C8H10CdK2N2 (C2/c), hole transport; r²SCAN with spin–orbit coupling; thermopower S with 1e+18 carriers/cm³ at 600 K: 713 μV K⁻¹; thermopower S with 1e+19 carriers/cm³ at 600 K: 515 μV K⁻¹; thermopower S with 1e+20 carriers/cm³ at 600 K: 315 μV K⁻¹; thermopower S with 1e+21 carriers/cm³ at 600 K: 112 μV K⁻¹
AuGe2S2 (C2/m), negative charge carriers (e⁻); HSE06 with spin–orbit coupling; thermopower S with 1e+18 carriers/cm³ at 600 K: 22 μV K⁻¹; thermopower S with 1e+19 carriers/cm³ at 600 K: 22 μV K⁻¹; thermopower S with 1e+20 carriers/cm³ at 600 K: 22 μV K⁻¹; thermopower S with 1e+21 carriers/cm³ at 600 K: 12 μV K⁻¹
ZnBeTe2 (Pmn21), holes; r²SCAN with spin–orbit coupling; thermopower S with 1e+18 carriers/cm³ at 600 K: 534 μV K⁻¹; thermopower S with 1e+19 carriers/cm³ at 600 K: 340 μV K⁻¹; thermopower S with 1e+20 carriers/cm³ at 600 K: 170 μV K⁻¹; thermopower S with 1e+21 carriers/cm³ at 600 K: 52 μV K⁻¹
AuInSe2 (I-42m), holes; HSE06 with spin–orbit coupling; thermopower S with 1e+18 carriers/cm³ at 600 K: 685 μV K⁻¹; thermopower S with 1e+19 carriers/cm³ at 600 K: 487 μV K⁻¹; thermopower S with 1e+20 carriers/cm³ at 600 K: 292 μV K⁻¹; thermopower S with 1e+21 carriers/cm³ at 600 K: 116 μV K⁻¹
Ba3Hf2Se7 (I4/mmm), hole transport; HSE06 with spin–orbit coupling; thermopower S with 1e+18 carriers/cm³ at 600 K: 638 μV K⁻¹; thermopower S with 1e+19 carriers/cm³ at 600 K: 442 μV K⁻¹; thermopower S with 1e+20 carriers/cm³ at 600 K: 259 μV K⁻¹; thermopower S with 1e+21 carriers/cm³ at 600 K: 143 μV K⁻¹
Pb3Ti2O7 (I4/mmm), hole transport; r²SCAN with spin–orbit coupling; thermopower S with 1e+18 carriers/cm³ at 600 K: 609 μV K⁻¹; thermopower S with 1e+19 carriers/cm³ at 600 K: 411 μV K⁻¹; thermopower S with 1e+20 carriers/cm³ at 600 K: 216 μV K⁻¹; thermopower S with 1e+21 carriers/cm³ at 600 K: 70 μV K⁻¹
ZnAl2Se3S (P1), negative charge carriers (e⁻); HSE06 with spin–orbit coupling; thermopower S with 1e+18 carriers/cm³ at 600 K: -412 μV K⁻¹; thermopower S with 1e+19 carriers/cm³ at 600 K: -224 μV K⁻¹; thermopower S with 1e+20 carriers/cm³ at 600 K: -106 μV K⁻¹
YBiS3 (P21/m), holes; HSE06 with spin–orbit coupling; thermopower S with 1e+18 carriers/cm³ at 600 K: 559 μV K⁻¹; thermopower S with 1e+19 carriers/cm³ at 600 K: 362 μV K⁻¹; thermopower S with 1e+20 carriers/cm³ at 600 K: 176 μV K⁻¹; thermopower S with 1e+21 carriers/cm³ at 600 K: 57 μV K⁻¹
BaYCuSe3 (Cmcm), negative charge carriers (e⁻); r²SCAN with spin–orbit coupling; thermopower S with 1e+18 carriers/cm³ at 600 K: -525 μV K⁻¹; thermopower S with 1e+19 carriers/cm³ at 600 K: -329 μV K⁻¹; thermopower S with 1e+20 carriers/cm³ at 600 K: -148 μV K⁻¹
half-Heusler NbRuSb (F-43m), hole transport; r²SCAN with spin–orbit coupling (remark: The undoped crystal's own electrons and holes change the coefficient by 10 μV/K or more up to 10¹⁸ per cm³ at 600 K and up to 10¹⁹ at 900 K, and the second set's often at heavier doping and lower temperature too. Those values, of which some even have their sign reversed, hang on the gap, and on giving electrons and holes the same relaxation time. HSE06 gives these bands a gap of 1.00 eV); thermopower S with 1e+18 carriers/cm³ at 600 K: 327 μV K⁻¹; thermopower S with 1e+19 carriers/cm³ at 600 K: 509 μV K⁻¹; thermopower S with 1e+20 carriers/cm³ at 600 K: 321 μV K⁻¹; thermopower S with 1e+21 carriers/cm³ at 600 K: 145 μV K⁻¹
Mo3Te2Se2S2 (P3m1), hole transport; r²SCAN with spin–orbit coupling (remark: The undoped crystal's own electrons and holes change the coefficient by 10 μV/K or more up to 10²⁰ per cm³ at 300 K, up to 10²¹ at 600 K and up to 10²¹ at 900 K, and the second set's often at heavier doping and lower temperature too. Those values hang on the overlap, and on giving electrons and holes the same relaxation time. r2SCAN can close a real gap. HSE06 gives these bands no gap); thermopower S with 1e+18 carriers/cm³ at 600 K: 10 μV K⁻¹; thermopower S with 1e+19 carriers/cm³ at 600 K: 13 μV K⁻¹; thermopower S with 1e+20 carriers/cm³ at 600 K: 32 μV K⁻¹; thermopower S with 1e+21 carriers/cm³ at 600 K: 52 μV K⁻¹
K4CdBr6 (R-3c), hole transport; r²SCAN with spin–orbit coupling (remark: The holes are so heavy that they may hop rather than move in bands, which the calculation assumes); thermopower S with 1e+18 carriers/cm³ at 600 K: 796 μV K⁻¹; thermopower S with 1e+19 carriers/cm³ at 600 K: 598 μV K⁻¹; thermopower S with 1e+20 carriers/cm³ at 600 K: 400 μV K⁻¹; thermopower S with 1e+21 carriers/cm³ at 600 K: 202 μV K⁻¹
rocksalt scandium monoantimonide, negative charge carriers (e⁻); r²SCAN with spin–orbit coupling (remark: The undoped crystal's own electrons and holes change the coefficient by 10 μV/K or more up to 10²¹ per cm³ at 300 K, up to 10²¹ at 600 K and up to 10²¹ at 900 K, and the second set's often at heavier doping and lower temperature too. Those values hang on the overlap, and on giving electrons and holes the same relaxation time. r2SCAN can close a real gap. HSE06 gives these bands no gap); thermopower S with 1e+18 carriers/cm³ at 600 K: -10 μV K⁻¹; thermopower S with 1e+19 carriers/cm³ at 600 K: -10 μV K⁻¹; thermopower S with 1e+20 carriers/cm³ at 600 K: -10 μV K⁻¹; thermopower S with 1e+21 carriers/cm³ at 600 K: -14 μV K⁻¹
Sn6SiO8 (P63mc), holes; HSE06 with spin–orbit coupling; thermopower S with 1e+18 carriers/cm³ at 600 K: 761 μV K⁻¹; thermopower S with 1e+19 carriers/cm³ at 600 K: 562 μV K⁻¹; thermopower S with 1e+20 carriers/cm³ at 600 K: 363 μV K⁻¹; thermopower S with 1e+21 carriers/cm³ at 600 K: 159 μV K⁻¹
BaYS2F (P4/mmm), hole transport; HSE06 with spin–orbit coupling; thermopower S with 1e+18 carriers/cm³ at 600 K: 566 μV K⁻¹; thermopower S with 1e+19 carriers/cm³ at 600 K: 370 μV K⁻¹; thermopower S with 1e+20 carriers/cm³ at 600 K: 190 μV K⁻¹; thermopower S with 1e+21 carriers/cm³ at 600 K: 91 μV K⁻¹
Pt3Si (Pnma), negative charge carriers (e⁻); r²SCAN with spin–orbit coupling (remark: The undoped crystal's own electrons and holes change the coefficient by 10 μV/K or more up to 10²¹ per cm³ at 300 K, up to 10²¹ at 600 K and up to 10²¹ at 900 K, and the second set's often at heavier doping and lower temperature too. Those values, of which some even have their sign reversed, hang on the overlap, and on giving electrons and holes the same relaxation time); thermopower S with 1e+18 carriers/cm³ at 600 K: 6 μV K⁻¹; thermopower S with 1e+19 carriers/cm³ at 600 K: 5 μV K⁻¹; thermopower S with 1e+20 carriers/cm³ at 600 K: 4 μV K⁻¹; thermopower S with 1e+21 carriers/cm³ at 600 K: -13 μV K⁻¹